formula	space group	system	functional	remark	computed bandgap [eV]	experimental value
Bi2PdZrO6	C2	-	DFT-HSE06	-	2.62	-
GaN$_{3}$H$_{9}$F$_{3}$	P2$_{1}$/c, no. 14	-	DFT-HSE06	-	7.02	-
ZnN$_{6}$	C2, no. 5	-	r²SCAN0	-	6.13	-
PbCaLi$_{2}$Cl$_{6}$	R3, no. 146	-1.5% strain applied along the [0001] axis	PBE0	-	5.88	-
Al$_{7}$Cu$_{6}$Co	P2/m, no. 10	-	mBEEF	-	0.00	-
GaKP4O12	C2/m	-	DFT-HSE06	-	6.80	-
TlCaTmBr6	P-31c	-	DFT-HSE06	4f levels left out	4.68	-
InS	R$\bar{3}$m, no. 166	-	DFT-HSE06	-	1.60	InS (orthorhombic, Pnnm): band gap 1.9 eV